First-principles data

Formula; Symmetry; System; Method; Remark; Result; measured
CuInGeS4; I-4; +1.2% biaxial strain in the (001) plane; DFT-PBE; -; "energy relative to the unstrained structure 0.640 meV/atom; mean in-plane normal stress in the tension-positive convention 0.460 GPa"; -
ScYAl2N4; No. 160; -; DFT-PBEsol; -; "elastic stiffness constant C33 482.1 GPa; elastic stiffness constant C44 140.5 GPa; Poisson's ratio (Voigt–Reuss–Hill average) 0.233; polycrystalline longitudinal sound velocity 9.072 km s⁻¹; aggregate shear-wave velocity VS 5.352 km s⁻¹; Debye temperature (elastic) 806.5 K"; -
Ti2AlN MAX phase; -; (0001)-plane biaxial strain: -1%; AM05; -; calculated band gap 0.00 eV; unstrained Ti2AlN (MAX phase, P63/mmc): band gap 0 eV (a metal, no gap)
Cs2GaReO6; P-1; -; DFT-r2SCAN; -; "mass per unit volume 4.77 g cm⁻³; energy above the lowest-energy combination of other phases 56 meV/atom"; -
zinc blende GeC; No. 216; -2.25% (110) biaxial strain, out-of-plane dimension fixed; DFT-PBEsol; -; εs 10.6; -
Mn2F5; No. 5; -; r²SCAN+U; -; magnetic moment 0.00 μ_B/atom; -
ordered ZnS0.8Se0.2; No. 160; -; PBE+D3; doubtful: it includes the strain energy of another functional's geometry; ΔHf -0.82 eV atom⁻¹; -
BiSbSe3; No. 160; isolated sheet, number of layers: 2; PBE+D3(BJ); -; cleavage energy 0.42 J/m2; -
fluorite-type SrCl2; -; +1% (110) biaxial strain, out-of-plane dimension fixed; DFT-PBEsol; -; calculated minimum direct band gap 5.345 eV; unstrained SrCl2 (Fm-3m): band gap 7.5 eV
HgAs; No. 61; -; DFT-r2SCAN; -; magnetic moment 0.00 μ_B/atom; -
Ac3InN; No. 221; -; DFT-r2SCAN; -; "mass per unit volume 8.74 g cm⁻³; energy above the lowest-energy combination of other phases -81 meV/atom; cohesive energy 4.40 eV atom⁻¹; density of states at the Fermi level 0.39 per eV per atom"; -
Na2SnTeO6; No. 146; -; DFT-r2SCAN; -; "mass per unit volume 4.96 g cm⁻³; energy above the lowest-energy combination of other phases -33 meV/atom; cohesive energy 4.15 eV atom⁻¹"; -
GaAlNP; No. 160; at a pressure of 2.5 GPa; DFT-r2SCAN; -; volume change -1.928 %; -
CuBS2; I-42d; temperature: 300; Boltzmann equation in PBEsol; -; orientation-averaged κ_lat at T = 300 K from PBEsol 12.5 W/m·K; -
2H-NbS2; -; isolated sheet, number of layers: 5; PBE+D3(BJ); -; cleavage energy 0.55 J/m2; -
zinc blende GaN; No. 216; -; GW (G0W0@PBE); -; calculated minimum direct band gap 2.880 eV; band gap 3.3 eV (zincblende, 0 K, direct)
Pd2CuIn; I4/mmm; -; DFT-PBEsol; -; volume 14.9 Å³ per atom; -
Li4SnS4; No. 88; -; DFT-r2SCAN; -; magnetic moment 0.00 μ_B/atom; -
BaHgAs; No. 187; -; DFT (LDA); -; volume 28.1 Å³ per atom; -
antiperovskite Sc3InN; Pm-3m; -; DFT-PBEsol; -; "electron-phonon coupling parameter 0.162; electronic mean free path ℓ at 300 K 10.53 nm"; -
LuIr3B2; No. 191; -; DFT-PBE; -; ΔHf -0.65 eV atom⁻¹; -
ordered NiS0.5Se0.5; No. 99; isolated sheet, number of layers: 2; rev-vdW-DF2; doubtful; cleavage energy 0.53 J/m2; -
BaCuSbSe3; No. 11; -; DFT-r2SCAN; -; effective mass of electrons 0.30 m0; -
Mn3GeH; No. 221; -; DFT-r2SCAN; -; "maximum magnetic moment on an individual atom 2.96 Bohr magnetons; saturation magnetization 0.00 T; magnitude of the spin polarization at the Fermi level 0.0 %; min(E_non-FM) − EFM -71 meV per magnetic atom"; -